r2SCAN+rVV10 gives TiZnFr2S4 (Fddd) a dNN(Ti–S) of 2.26 Å, a dNN(Zn–S) of 2.34 Å and a dNN(Fr–S) of 3.63 Å.